{"formula": "ramsdellite manganese(IV) oxide", "xc": "HSEsol", "remark": "not the ground state", "net moment [μB per formula unit]": 3.0}
{"formula": "V4FeGe3", "sg": "I4/mcm", "xc": "PBEsol", "net moment [μB per formula unit]": 1.94}